When KLi6BiO6 (space group R-3m) is calculated with r2SCAN meta-GGA, the entropy of lattice vibrations at 50 K is 14 J/(mol K), the entropy of lattice vibrations at 100 K is 49 J/(mol K), the entropy of lattice vibrations at 200 K is 141 J/(mol K), the entropy of lattice vibrations at 298 K is 232 J/(mol K), the entropy of lattice vibrations at 600 K is 440 J/(mol K) and the entropy of lattice vibrations at 1000 K is 609 J/(mol K). We ran r2SCAN+rVV10 on C10H8AgN2O10V4 (space group P-1, no. 2) and found that its E_hull is 188 meV per atom, its E_coh is 5.47 eV per atom, its DOS(EF) is 0.06 per eV per atom, its bare electronic specific heat coefficient γ is 5.2 mJ/(mol K²) and its mass per unit volume is 2.73 g/cm³. When CaRh12B6 (space group R-3m, no. 166) is calculated with r2SCAN meta-GGA, the E_hull is 40 meV per atom, the E_coh is 5.88 eV per atom, the DOS(EF) is 0.77 per eV per atom, the bare electronic specific heat coefficient γ is 34.4 mJ/(mol K²) and the mass per unit volume is 9.35 g/cm³. We ran r2SCAN+rVV10 on a-AsSe (atomic ratio As:Se = 32:68) (remark: a learned potential made the glass) and found that its phonon entropy Sph (T = 300 K) is 5.12 k_B per atom and its zero-point energy (ZPE) is 25.7 meV per atom. We ran r2SCAN meta-GGA on La2PdSn (space group Amm2, no. 38) and found that its E_hull is 77 meV per atom, its E_coh is 4.64 eV per atom, its DOS(EF) is 0.41 per eV per atom, its bare electronic specific heat coefficient γ is 3.84 mJ/(mol K²), its mass per unit volume is 7.11 g/cm³ and its formation energy with SOC is -0.840 eV per atom. We ran PBEsol+DMFT on TaCo2 (space group Fd-3m, no. 227) and found that its Sommerfeld coefficient is 17.412 mJ/(mol K²). When YRuB (space group P-6m2) is calculated with r2SCAN meta-GGA, the E_hull is 65 meV per atom, the E_coh is 6.03 eV per atom, the DOS(EF) is 0.40 per eV per atom, the bare electronic specific heat coefficient γ is 2.85 mJ/(mol K²) and the mass per unit volume is 6.85 g/cm³. We ran PBEsol+DMFT on PtPd3Co4 (space group I4/mmm, no. 139) and found that its Sommerfeld coefficient is 388.80 mJ/(mol K²).